Task: estimate the r2SCAN+rVV10 result for NiBa₂Sb₂ (Ibam) (species: BaNiSb2).
Answer: energy given off on taking up solid BaNiSb2 0.07 eV per formula unit and relative mass taken up as BaNiSb₂ in the first step 25.4 %